- Ni2Pt3O8 [C2/m]: r²SCAN+U Neel temperature 24 K, mean field temperature 37 K, Curie Weiss temperature -35 K, magnon bandwidth 10 meV, fastest magnon speed 4.0 km/s, slowest magnon speed 2.6 km/s
- Nb2Pd4Pt intermetallic [C2/m]: DFT-r2SCAN electrons per atom (filled shells, Nb 4d) 4.0, band centre from the Fermi level (filled shells, Nb 4d) -3.05 eV, electrons per atom (filled shells, Pd 4d) 9.2, band centre from the Fermi level (filled shells, Pd 4d) -3.58 eV, electrons per atom (filled shells, Pt 5d) 8.9, band centre from the Fermi level (filled shells, Pt 5d) -3.94 eV